HSE predicts that CsCl-type rubidium hydride has a cell volume V (2 atoms) of 46.38 Å³.
WC predicts that AlIn3SbAs3 (Pmm2, #25) has a cell volume V of 226.9 Å³ and a number of formula units Z of 1.
r2SCAN+rVV10 predicts that mercurous nitrate (P21, #4) has a cell volume V of 584.4 Å³, a number of atoms in the cell of 40 and a volume per atom of 14.61 Å³.
r²SCAN predicts that Ca4C3 (C2/m, #12) has a cell volume V (14 atoms) of 301.3 Å³.
SevenNet-l3i5 (machine-learned potential) gives Zn4S3Te (I-42m, #121) a cell volume V of 358.4 Å³, a number of formula units Z of 2 and a volume per atom of 22.40 Å³.
HSE predicts that KTaWN4 (I-4) has a cell volume V (Z = 2) of 293.4 Å³ and a volume per atom of 20.96 Å³.
r2SCAN+rVV10 gives Zn4CuBa4 (P42/nmc, #137) a cell volume V (18 atoms) of 569.3 Å³.
r²SCAN gives fergusonite lutetium tantalate (C2/c, #15) a cell volume V of 284.0 Å³, a number of atoms in the cell of 24 and a volume per atom of 11.83 Å³.
r²SCAN gives AlCdLi2 (Pmma, #51) a cell volume V (8 atoms) of 136.2 Å³.
r2SCAN+U predicts that magnesium chromate (I-4, #82) has a cell volume V (12 atoms) of 274.2 Å³.
WC predicts that tricopper silicide (P63/mmc, #194) has a cell volume V (8 atoms) of 92.76 Å³.
r²SCAN gives Cu3VSe4 (I-42m) a cell volume V (16 atoms) of 332.4 Å³.
GGA-PBE gives SnNaP (P63mc, #186) a cell volume V of 157.2 Å³ and a number of formula units Z of 2.
r2SCAN+U gives SrV10O15 (Cmce) a cell volume V (Z = 4) of 1112 Å³ and a volume per atom of 10.69 Å³.
BLYP gives iodine monochloride (P21/c, #14) (remark: it relaxed far from the starting structure) a cell volume V (Z = 8) of 2361 Å³ and a volume per atom of 147.6 Å³.
PET-OMat-S (machine-learned potential) predicts that Ru2FeCr12 (I4/m, #87) has a cell volume V of 355.4 Å³ and a number of formula units Z of 2.
GGA-PBEsol gives fluorite-type mercuric fluoride a cell volume V (Z = 4) of 170.6 Å³.
GGA-PBEsol predicts that Mg2CdCuS4 (R3m) has a cell volume V (hexagonal axes) of 410.5 Å³, a number of formula units Z of 3 and a volume per atom of 17.11 Å³.
SevenNet-l3i5 (machine-learned potential) predicts that Pt3Ti3ScY2 (Amm2, #38) has a cell volume V of 363.1 Å³ and a number of formula units Z of 2.
r2SCAN+rVV10 predicts that AlGaNi2S5 (C2/m, #12) has a cell volume V of 2376 Å³ and a number of atoms in the cell of 144.
GGA-PBEsol gives cristobalite-type boron arsenate (I-4, #82) a cell volume V of 139.3 Å³ and a number of atoms in the cell of 12.
r2SCAN+D4 predicts that Lu2OSI2 (P21/m) has a cell volume V of 347.0 Å³ and a number of formula units Z of 2.
PBEsol, at 300 K with vibrations, on the crystal relaxed again in that predicts that hcp Gd (P63/mmc) has a cell volume V of 63.10 Å³ and a number of atoms in the cell of 2.
LDA gives Bi3AlSc2 (P-6m2, #187) a cell volume V (Z = 1) of 156.5 Å³.
LDA predicts that zinc telluride has a cell volume V of 216.7 Å³ and a number of atoms in the cell of 8.
BLYP gives wurtzite cadmium sulfide (P63mc, #186) a cell volume V of 110.1 Å³ and a number of formula units Z of 2.
r2SCAN+U predicts that K3CdNi2F9 (P-3m1) has a cell volume V of 211.8 Å³ and a number of formula units Z of 1.
HSE predicts that WNa2O2F4 (C2/m, #12) has a cell volume V of 284.9 Å³ and a number of atoms in the cell of 18.
r2SCAN+rVV10 predicts that Cs3Sb2I9 (R3m) has a cell volume V (hexagonal axes, 42 atoms) of 1872 Å³ and a volume per atom of 44.56 Å³.
r²SCAN gives K2Na4Be2O5 (P42/mnm) a cell volume V (26 atoms) of 348.9 Å³.
GGA-PBE gives Ca7Ge (Fm-3m, #225) a cell volume V (32 atoms) of 1166 Å³ and a volume per atom of 36.45 Å³.
HSE12 gives NbIrCo (P63/mmc) a cell volume V of 81.04 Å³ and a number of atoms in the cell of 6.